First-principles data

Within r²SCAN with HSE06 band edges, Ca_{i} in orthorhombic calcium pyroselenite (CaSe2O5) (Pbca, orthorhombic) (under the most favorable growth conditions for the defect) (remark: further charges may be stable) is found to have a defect formation energy with E_F halfway between the VBM and CBM of 4.03 eV. H_{i} in monoclinic Y4C7 (P21/c, monoclinic) (under the most favorable growth conditions for the defect) was studied in r²SCAN with HSE06 band edges, where its defect formation energy with E_F halfway between the VBM and CBM equals -0.09 eV. Within r²SCAN+rVV10 with HSE06 band edges, Mg_{Cd} in tetragonal MgCd3Te4 (I-42m, tetragonal) (2b (0 0 0.5), allowed μ_i giving the lowest defect E_form) is found to have a defect formation energy with E_F halfway between the VBM and CBM of -0.01 eV. Within r²SCAN+rVV10 with HSE06 band edges, Va_{Zn} in tetragonal Cd3ZnTe4 (I-42m, tetragonal) (under the most favorable growth conditions for the defect) is found to have a defect formation energy with E_F halfway between the VBM and CBM of 0.88 eV. Al_{Si} in monoclinic Cu2SiS3 (under the most favorable growth conditions for the defect) was studied in r²SCAN with HSE06 band edges, where its defect formation energy with E_F halfway between the VBM and CBM equals -0.04 eV. Within r²SCAN with HSE06 band edges, O_{As} in cubic InAl3As4 (P-43m, cubic) (under the most favorable growth conditions for the defect) is found to have a defect formation energy with E_F halfway between the VBM and CBM of 2.93 eV. Within r²SCAN with HSE06 band edges, Li_{Ag} in monoclinic disilver carbonate (host decomposition products as atomic reservoirs) is found to have a defect formation energy with E_F halfway between the VBM and CBM of 0.41 eV. Within r²SCAN+rVV10 with HSE06 band edges, Te_{Hg} in tetragonal HgZnTe2 (P-4m2, tetragonal) (under the most favorable growth conditions for the defect) is found to have a defect formation energy with E_F halfway between the VBM and CBM of 1.52 eV. Fe_{Zn} in monoclinic Sr2ZnBiP (P21/m, monoclinic) (under the most favorable growth conditions for the defect) was studied in r²SCAN+rVV10 with HSE06 band edges, where its defect formation energy with E_F halfway between the VBM and CBM equals 0.94 eV. Within r²SCAN+rVV10 with HSE06 band edges, a Sm dopant on an Ag site in AgInSTe (Cc) (growth conditions giving the lowest defect formation energy) (remark: further charges may be stable) is found to have a defect formation energy with E_F halfway between the VBM and CBM of 2.18 eV. Within r²SCAN+rVV10 with HSE06 band edges, Ca on Ba's site in Ba2CaAl2As4 (C2/m) (in the growth that favours it most) is found to have a defect formation energy with E_F halfway between the VBM and CBM of 0.39 eV. Ti_{i} in monoclinic Ag2Ti4O9 (C2/m, monoclinic) (host decomposition products as atomic reservoirs) was studied in r²SCAN with HSE06 band edges (remark: further charges may be stable), where its defect formation energy with E_F halfway between the VBM and CBM equals 5.53 eV. Within r²SCAN with HSE06 band edges, Ge_{B} in w-boron nitride (P63mc, hexagonal) (under the most favorable growth conditions for the defect) is found to have a defect formation energy with E_F halfway between the VBM and CBM of 5.43 eV. Within r²SCAN with HSE06 band edges, O vacancy in BaLa2ZnO5 (I4/mcm) (site 4c at 0 0 0, in the growth that favours it most) (remark: further charges may be stable) is found to have a defect formation energy with E_F halfway between the VBM and CBM of 0.52 eV. O_{Br} in orthorhombic lead bromoiodide (PbIBr) (Pnma, orthorhombic) (under the most favorable growth conditions for the defect) was studied in r²SCAN+rVV10 with HSE06 band edges, where its defect formation energy with E_F halfway between the VBM and CBM equals 0.85 eV. Within r²SCAN with HSE06 band edges, Zn_{Te} in monoclinic Zn2Te3O8 (C2/c, monoclinic) (Wyckoff 4e, fractional coordinates (0, 0.87, 0.25), defect formation energy minimized over allowed chemical potentials) (remark: further charges may be stable) is found to have a defect formation energy with E_F halfway between the VBM and CBM of 1.64 eV. Within r²SCAN with HSE06 band edges, Va_{Li} in monoclinic Li3Zn2SbO6 (C2/m, monoclinic) (2a (0, 0, 0), allowed μ_i giving the lowest defect ΔH_f) (remark: further charges may be stable) is found to have a defect formation energy with E_F halfway between the VBM and CBM of 0.64 eV. Sr_{Ag} in monoclinic Ag2CdSnSe3S (Cm, monoclinic) (under the most favorable growth conditions for the defect) was studied in r²SCAN+rVV10 with HSE06 band edges, where its defect formation energy with E_F halfway between the VBM and CBM equals 1.24 eV. Within r²SCAN with HSE06 band edges, Cl_{S} in trigonal CaCu2S2 (P-3m1, trigonal) (under the most favorable growth conditions for the defect) (remark: further charges may be stable) is found to have a defect formation energy with E_F halfway between the VBM and CBM of 1.62 eV. O_{i} in triclinic CeHf3O8 (P-1, triclinic) (under the most favorable growth conditions for the defect) was studied in r²SCAN with HSE06 band edges, where its defect formation energy with E_F halfway between the VBM and CBM equals 2.27 eV. Within r²SCAN with HSE06 band edges, Sr_{Ag} in argyrodite-type Ag7TaS6 (Pc, monoclinic) (2a (0.83, 0.34, 0.57), allowed μ_i giving the lowest defect ΔH_f) is found to have a defect formation energy with E_F halfway between the VBM and CBM of 0.60 eV. Within r²SCAN+rVV10 with HSE06 band edges, Ga_{Ti} in rhombohedral titanium disulphide (TiS2) (R-3m, rhombohedral) (under the most favorable growth conditions for the defect) (remark: further charges may be stable) is found to have a defect formation energy with E_F halfway between the VBM and CBM of 1.20 eV. Within r²SCAN with HSE06 band edges, Al on Si's site in KNa2YSi6O15 (Imma) (site 16j at 0.17 0.15 0.47, in the growth that favours it most) is found to have a defect formation energy with E_F halfway between the VBM and CBM of 0.56 eV. Within r²SCAN with HSE06 band edges, O_{Cl} in orthorhombic AgBiSCl2 (Cmcm, orthorhombic) (under the most favorable growth conditions for the defect) (remark: further charges may be stable) is found to have a defect formation energy with E_F halfway between the VBM and CBM of 0.91 eV. O_{i} in karrooite (magnesium dititanate) (Cmcm, orthorhombic) (under the most favorable growth conditions for the defect) was studied in r²SCAN with HSE06 band edges (remark: further charges may be stable), where its defect formation energy with E_F halfway between the VBM and CBM equals 2.03 eV. Within r²SCAN with HSE06 band edges, Si_{i} in orthorhombic BaSiN2 (Cmce, orthorhombic) (under the most favorable growth conditions for the defect) (remark: further charges may be stable) is found to have a defect formation energy with E_F halfway between the VBM and CBM of 6.07 eV. Within r²SCAN with HSE06 band edges, Si_{Sb} in triclinic Bi3SbO7 (P-1, triclinic) (1b (0 0 0.5), allowed μ_i giving the lowest defect E_form) (remark: further charges may be stable) is found to have a defect formation energy with E_F halfway between the VBM and CBM of 1.89 eV. Within r²SCAN+rVV10 with HSE06 band edges, I vacancy in Ba(OH)I (Pnma) (in the growth that favours it most) is found to have a defect formation energy with E_F halfway between the VBM and CBM of 0.72 eV. Mg_{Dy} in monoclinic dysprosium(III) iodate (Dy(IO3)3) (P21/c, monoclinic) (host decomposition products as atomic reservoirs) was studied in r²SCAN with HSE06 band edges (remark: further charges may be stable), where its defect formation energy with E_F halfway between the VBM and CBM equals 1.05 eV. Within r²SCAN with HSE06 band edges, Sr_{i} in tetragonal BaSr2F6 (I4/mmm, tetragonal) (under the most favorable growth conditions for the defect) (remark: further charges may be stable) is found to have a defect formation energy with E_F halfway between the VBM and CBM of -2.50 eV. S_{i} in orthorhombic discandium trisulfide (Sc2S3) (Fddd, orthorhombic) (under the most favorable growth conditions for the defect) was studied in r²SCAN with HSE06 band edges (remark: further charges may be stable), where its defect formation energy with E_F halfway between the VBM and CBM equals 1.45 eV. Pb_{Bi} in orthorhombic SrBiO2Br (Cmcm, orthorhombic) (under the most favorable growth conditions for the defect) was studied in r²SCAN with HSE06 band edges, where its defect formation energy with E_F halfway between the VBM and CBM equals -0.30 eV.